When AuGaHfSc in F4̄3m, #216 is calculated with PET-OMat-S (machine-learned potential), the cell volume is 310.2 Å³ and the number of atoms in the cell is 16.
When Ba4Zr3O10 in I4/mmm is calculated with HISS, the cell volume is 526.1 Å³, the number of formula units Z is 2 and the volume per atom is 15.47 Å³.
When CaF₆LiY in P3, #143 is calculated with HISS, the cell volume (Z = 1) is 102.9 Å³.
We ran PET-OMAD-S+D3(BJ) (machine-learned potential) on Al₂GaPSb₂ in Cm, #8 and found that its cell volume (12 atoms) is 298.2 Å³.
When GeSi in Imm2, #44 is calculated with DFT (PBEsol), the cell volume is 257.3 Å³, the number of formula units Z is 6 and the volume per atom is 21.44 Å³.
When Se₃TaTeW in P3m1, #156 is calculated with rev-vdW-DF2, the cell volume is 135.2 Å³ and the number of atoms in the cell is 6.
We ran r2SCAN meta-GGA on Ag₇Ba₄Cu in Fmm2, #42 and found that its cell volume is 1399 Å³ and its number of formula units Z is 4.
We ran mBEEF on BaAg2SnSe4 in I-42m and found that its cell volume (16 atoms) is 468.5 Å³.
We ran r2SCAN meta-GGA on CoGeSr in Pnma, #62 and found that its cell volume (12 atoms) is 289.1 Å³.
We ran DFT (PBE) on LaFe12Si6 in R-3m and found that its cell volume (hexagonal axes, 57 atoms) is 757.5 Å³ and its volume per atom is 13.29 Å³.
When BeNaP in P4/nmm, #129 is calculated with r2SCAN+rVV10, the cell volume (Z = 2) is 93.18 Å³ and the volume per atom is 15.53 Å³.
We ran MACE-MPA-0 (machine-learned potential) on ReSb₄ in P1̄, #2 and found that its cell volume (10 atoms) is 265.7 Å³.